First-principles data

PBEsol+DMFT gives SbV6Zn in #200 an electronic specific-heat coefficient γ of 59.128 mJ/(mol K²).

PBEsol+DMFT predicts that Co4NiAl3 in P4mm has an electronic specific-heat coefficient γ of 158.96 mJ/(mol K²).